Ba$_2$IrNZn (space group P4/mmm)
functional: r2SCAN meta-GGA
conventional cell volume (5 atoms): 127.0 Å³
volume per atom: 25.41 Å³

Si$_5$Sn (space group P3m1)
functional: PET-OMat-S (machine-learned potential)
unit-cell volume (Z = 2): 272.4 Å³

GeHf$_3$O$_{32}$Sr$_{24}$ (space group Pm-3m)
functional: r2SCAN meta-GGA
unit cell volume: 1031 Å³
number of formula units Z: 1

TiNbN2 (space group I41/amd)
functional: PET-OMAD-S (machine-learned potential)
unit cell volume: 159.0 Å³
number of formula units Z: 4

N$_2$SSbSe (space group C2/m)
functional: r2SCAN+D3(BJ)+SOC
cell volume: 481.8 Å³
number of formula units Z: 4

C16H6Cl2N4 (space group P21/c)
functional: r2SCAN+rVV10
unit cell volume: 615.4 Å³
number of formula units Z: 2
volume per atom: 10.99 Å³

CaPb$_2$SnTe$_4$ (space group P4/mmm)
functional: DFT-LDA
unit cell volume (8 atoms): 251.7 Å³

Ni$_8$SbSi$_2$ (space group C2/m)
functional: r2SCAN meta-GGA
cell volume (22 atoms): 255.2 Å³
volume per atom: 11.60 Å³

Al$_2$GaO$_6$Sc (space group R3)
functional: MACE-MPA-0 (machine-learned potential)
unit cell volume (hexagonal axes): 293.9 Å³
number of formula units Z: 3

Al$_3$MnSn$_2$Y$_3$ (space group P-62m)
functional: GGA-PBEsol
cell volume V: 190.0 Å³
number of formula units Z: 1

InLi$_3$ (space group P4/mmm)
functional: DFT-LDA
volume of the conventional unit cell (Z = 1): 68.28 Å³

Ge$_2$Nb$_2$ScY (space group P4mm)
functional: HSEsol
unit cell volume (Z = 1): 117.6 Å³

Cu$_2$RhSc (space group P4/mmm)
functional: r2SCAN meta-GGA
conventional cell volume (Z = 1): 55.76 Å³

AuCuSn (space group F-43m)
functional: GAM
unit-cell volume: 268.9 Å³
number of formula units Z: 4

F$_2$H$_2$K$_2$Yb (space group I4/mmm)
functional: r2SCAN+rVV10
unit cell volume (Z = 2): 273.0 Å³

pyrite-type Se$_2$Zn
functional: GGA-PBEsol
unit-cell volume: 243.5 Å³
number of atoms in the cell: 12
volume per atom: 20.29 Å³